First-principles data

CrAu5 [Cmmm] was studied in DFT (r2SCAN), where its unit cell volume equals 206.5 Å³ and its number of atoms in the cell equals 12.
CsRbSBr3I3 [R3m] was studied in DFT-PBEsol, where its volume of the unit cell (hexagonal axes) equals 957.0 Å³ and its number of formula units Z equals 3.
K2Pt [Fm-3m] was studied in DFT-PBEsol (remark: doubtful), where its cell volume V equals 419.5 Å³ and its number of atoms in the cell equals 12.
Within DFT (r2SCAN), RbLaS2 [P-3m1] is found to have a volume of the unit cell of 125.1 Å³ and a number of formula units Z of 1.
Within DFT-PBEsol, HfTa2VC3 [R3m] is found to have a cell volume V (hexagonal axes, 21 atoms) of 249.8 Å³.
Within r2SCAN+rVV10, CuPtSbS2 [Cmc21] is found to have a unit cell volume of 378.0 Å³, a number of atoms in the cell of 20 and a volume per atom of 18.90 Å³.
HfW4NbC6 [P3m1] was studied in PET-MAD-S 1.6 (machine-learned potential), where its volume of the conventional unit cell (Z = 1) equals 130.0 Å³ and its volume per atom equals 10.84 Å³.
Ga4NP2Sb [R3m] was studied in DFT (r2SCAN), where its unit cell volume (hexagonal axes) equals 477.7 Å³ and its number of atoms in the cell equals 24.
Within DFT (r2SCAN), K2PdBr4 [P4/mmm] is found to have a unit-cell volume (7 atoms) of 238.4 Å³.
Within WC, ScGeIO6 [P312] (remark: doubtful: it relaxed to a cell whose proportions differ from the given one's by over 8%) is found to have a unit-cell volume of 103.7 Å³, a number of atoms in the cell of 9 and a volume per atom of 11.52 Å³.
Within DFT-PBEsol, Ca2MgO3 [P-3m1] is found to have a unit cell volume of 72.75 Å³ and a number of formula units Z of 1.
Within DFT (r2SCAN), Cu2TiAl [I4/mmm] is found to have a cell volume V (32 atoms) of 429.4 Å³ and a volume per atom of 13.42 Å³.
Within DFT (r2SCAN), Mg2Mn3Mo5N10 [R3m] is found to have a cell volume V (hexagonal axes, 60 atoms) of 592.2 Å³ and a volume per atom of 9.870 Å³.
Fe3Ni5 [P2/m] was studied in EAM (force field), where its unit cell volume equals 89.44 Å³ and its number of atoms in the cell equals 8.
AgCuAl [I4mm] was studied in DFT-PBE, where its unit cell volume (6 atoms) equals 88.80 Å³ and its volume per atom equals 14.80 Å³.
Within PET-OMat-S (machine-learned potential), Pd3Au2In2 [C2/m] is found to have a unit cell volume (Z = 2) of 246.5 Å³ and a volume per atom of 17.61 Å³.
TaNbAs2 [Imm2] was studied in MACE-MPA-0+D3(BJ) (machine-learned potential), where its unit cell volume equals 135.9 Å³, its number of atoms in the cell equals 8 and its volume per atom equals 16.98 Å³.
CoPt5Fe2 [I4/mmm] was studied in HSEsol, where its unit cell volume (Z = 2) equals 224.5 Å³.
Sc2MoGaC2 [P63/mmc] was studied in DFT (r2SCAN), where its conventional cell volume equals 169.0 Å³ and its number of atoms in the cell equals 12.
Within DFT (r2SCAN), ZrTi5C3 [C2/m] is found to have a volume of the conventional unit cell of 498.6 Å³ and a number of formula units Z of 4.
Within hybrid DFT (HSE06), MgTi5 [P-6m2] is found to have a unit cell volume of 107.4 Å³ and a number of atoms in the cell of 6.
Within DFT (r2SCAN), Ca5Zn3 [I4/mcm] is found to have a unit cell volume of 940.2 Å³ and a number of atoms in the cell of 32.
Within DFT (r2SCAN), NaCl-type indium phosphide is found to have a unit cell volume of 166.0 Å³ and a number of formula units Z of 4.
Within MACE-MPA-0 (machine-learned potential), LuRhPt [Imma] is found to have a unit cell volume of 216.6 Å³ and a number of formula units Z of 4.
Within DFT (r2SCAN), WRu2Pt4 [C2/m] is found to have a unit cell volume (Z = 2) of 207.1 Å³.
Li2VO3 [Cc] was studied in DFT-PBE, where its conventional cell volume (24 atoms) equals 203.8 Å³.
Pt2NiSi6 [P-3m1] was studied in AM05, where its unit cell volume equals 135.9 Å³, its number of atoms in the cell equals 9 and its volume per atom equals 15.10 Å³.
Within DFT-PBEsol, Al3PAs2 [I-4m2] is found to have a unit cell volume (Z = 2) of 264.9 Å³.
ScMgCu [P-62m] was studied in DFT (r2SCAN), where its unit cell volume equals 167.3 Å³ and its number of atoms in the cell equals 9.
MgZrZn [P4/nmm] was studied in PET-MAD-S 1.6 (machine-learned potential) (remark: doubtful: it relaxed to a cell whose proportions differ from the given one's by over 8%), where its volume of the unit cell equals 117.9 Å³, its number of formula units Z equals 2 and its volume per atom equals 19.65 Å³.
ThNiCuSi2 [I-4m2] was studied in DFT-PBEsol, where its unit cell volume (10 atoms) equals 157.9 Å³.
In2AlSb3 [I-4m2] was studied in PBE+D3(BJ), where its cell volume equals 397.7 Å³ and its number of formula units Z equals 2.